- Be₂AcF₇ (No. 148): r2SCAN+rVV10 magnetic moment 0.00 μB per formula unit
- NiTaCu₂S₄ (No. 111): r2SCAN+rVV10 (remark: the magnetic order is undecided) magnetic moment per formula unit 1.00 μB
- ZnBaPF (No. 129): HSE06 magnetic moment 0.00 μB/formula unit
- CuNi₃ (No. 166): HSE06 net moment per formula unit 2.65 μB
- Sr16Y8Ta7VO48 (I4/m): r2SCAN magnetic moment per formula unit 0.00 μB
- LaBa₂As₂Cl (No. 164): PBEsol net magnetic moment 0.00 μB per formula unit
- PbPd₂Y₅ (No. 140): PBE net magnetic moment 0.00 μB per formula unit
- Co₁₅Zn₈TlS₃₂ (No. 166): r2SCAN total magnetic moment 0.00 μB/formula unit
- Bi3Te2S (P-3m1): r2SCAN+rVV10 net moment per formula unit 0.00 μB
- Co4NiCu3 (R-3m): r2SCAN (remark: another spin order may be lower) net magnetic moment 7.69 μB per formula unit
- Ag2YBiS4 (P3m1): PBE net magnetic moment 0.00 μB/formula unit
- MoCs₂OCl₅ (No. 107): PBEsol+SOC (remark: another spin order may be lower) magnetic moment per formula unit 1.00 μB
- Sn₂PN₃ (No. 36): r2SCAN net magnetic moment 0.00 μB/formula unit
- Pd₂TiLi (No. 139): r2SCAN magnetic moment per formula unit 0.00 μB
- Ni₂B₃S₃ (No. 148): PBE net moment 0.00 μB/formula unit
- InNiRbF₆ (No. 74): PBE+U net magnetic moment 0.00 μB per formula unit
- EuLiSb (No. 187): r2SCAN+rVV10 magnetic moment 7.00 μB per formula unit
- Cu₂HfSi₂ (No. 129): r2SCAN magnetic moment 0.00 μB/formula unit
- CuAgNi (No. 156): r2SCAN net moment 0.44 μB/formula unit
- CoAuAsO₄ (No. 14): r2SCAN magnetic moment per formula unit 0.00 μB
- HPO₃ (No. 4): r2SCAN+U+rVV10 net moment per formula unit 0.00 μB
- Hf2Pd4Pt9 (Cmmm): r2SCAN total spin moment per formula unit 0.00 μB
- Ti₆SiN₄ (No. 194): r2SCAN (remark: the magnetic order is undecided) total magnetic moment 1.00 μB per formula unit
- MnBiO₃ (No. 9): r2SCAN+U total magnetic moment 4.0 μB per formula unit